## pyrochlore Ir2La2O7, neutral V_La, La-rich conditions
r²SCAN results
unrelaxed formation energy E_f: 9.97 eV
ΔM_tot: 0.6 μ_B

## cubic Y4AsSe3 (#221), neutral V_Se, Se-rich conditions
r²SCAN results
unrelaxed formation energy E_f: 4.42 eV

## triclinic LaIrO5 (lanthanum iridium oxide) (#2), neutral V_O, 2i site at (0.26, 0.71, 0.96), O-rich conditions
r²SCAN results
unrelaxed formation energy E_f: 2.25 eV
ΔM_tot: 1.4 μ_B

## orthorhombic Sr3Au8Ge3 (strontium gold germanide) (#58), neutral V_Au, 4g site at (0.19, 0.5, 0), under Au-rich conditions
r²SCAN results
unrelaxed formation energy E_f: 0.81 eV

## tetragonal Co2MnSi (cobalt manganese silicide) (#123), neutral V_Co, Co-rich conditions
r²SCAN results
unrelaxed formation energy E_f: 2.21 eV
ΔM_tot: -3 μ_B

## Co3ZnC (Pm-3m), neutral Zn vacancy, Zn-rich
r²SCAN results
unrelaxed formation energy E_f: 2.27 eV
ΔM_tot: 0.5 μ_B

## monoclinic Cs3CeHo2Te6 (cesium cerium holmium telluride) (#12), neutral V_Te, 4i site at (0.22, 0, 0.69), Te-rich conditions
r2SCAN+rVV10 results
unrelaxed formation energy E_f: 4.55 eV

## orthorhombic MgCd2O3 (magnesium cadmium oxide) (#36), neutral V_O, 8b site (0.15, 0.32, 0.9), under O-rich conditions
r²SCAN results
unrelaxed formation energy E_f: 3.73 eV
ΔM_tot: 0.0 μ_B

## C15 Ir2Y (#227), neutral V_Ir, Ir-rich conditions
r²SCAN results
unrelaxed formation energy E_f: 2.56 eV
ΔM_tot: 0.0 μ_B

## tetragonal Y4SiSe3 (#139), neutral V_Y, 4e (0, 0, 0.24), Y-rich environment
r²SCAN results
unrelaxed formation energy E_f: 1.94 eV

## Ti5Se4 (I4/m), neutral Ti vacancy, site 8h at 0.31 0.38 0, Ti-rich
r²SCAN results
unrelaxed formation energy E_f: 1.29 eV
ΔM_tot: 2.1 μ_B

## B2 nickel monoaluminide (#221), neutral V_Ni, Ni-rich conditions
r²SCAN results
unrelaxed formation energy E_f: 1.19 eV
ΔM_tot: 0.0 μ_B

## tetragonal ZrSiS (zirconium silicon sulfide) (#129), neutral V_Si, Si-rich conditions
r²SCAN results
unrelaxed formation energy E_f: 2.12 eV
ΔM_tot: 0.0 μ_B

## hexagonal MnFe3 intermetallic (#194), neutral V_Fe, 6g site at (0.5, 0, 0), under Fe-rich conditions
r²SCAN results
unrelaxed formation energy E_f: 1.73 eV
ΔM_tot: -1.8 μ_B

## orthorhombic SrPtIn intermetallic (#62), neutral V_Pt, Pt-rich conditions
r²SCAN results
unrelaxed formation energy E_f: 2.04 eV
ΔM_tot: 0.0 μ_B

## rhombohedral RbLaO2 (rubidium lanthanum oxide) (#166), neutral V_O, O-rich conditions
r²SCAN results
unrelaxed formation energy E_f: 7.00 eV
ΔM_tot: 0.0 μ_B

## tetragonal TaGdNaKO5 (#129), neutral V_K, K-rich conditions
r²SCAN results
unrelaxed formation energy E_f: 4.03 eV
ΔM_tot: -1 μ_B

## Rh2Si (Pnma), neutral Rh vacancy, site 4c at 0.03 0.25 0.2, Rh-rich
r²SCAN results
unrelaxed formation energy E_f: 1.56 eV
ΔM_tot: 0.0 μ_B

## orthorhombic ScNiAl2 intermetallic (#63), neutral V_Ni, Ni-rich conditions
r²SCAN results
unrelaxed formation energy E_f: 2.41 eV
ΔM_tot: 0.0 μ_B

## Ge2Te3 (P-31m), neutral Te vacancy, Te-rich
r2SCAN+rVV10 results
unrelaxed formation energy E_f: 1.41 eV

## hexagonal YMgPd intermetallic (#189), neutral V_Y, Y-rich conditions
r²SCAN results
unrelaxed formation energy E_f: 2.84 eV

## VNiP (Pnma), neutral V vacancy, V-rich
r²SCAN results
unrelaxed formation energy E_f: 1.49 eV
ΔM_tot: 2.2 μ_B

## monoclinic La6Cu2C (lanthanum copper carbide) (#14), neutral V_La, 4e (0.12, 0.2, 0.44), La-rich environment
r²SCAN results
unrelaxed formation energy E_f: 2.42 eV

## monoclinic Ba2ZnO3 (barium zinc oxide) (#15), neutral V_Ba, 8f site at (0.23, 0.21, 0.35), Ba-rich conditions
r²SCAN results
unrelaxed formation energy E_f: 8.67 eV
ΔM_tot: 2 μ_B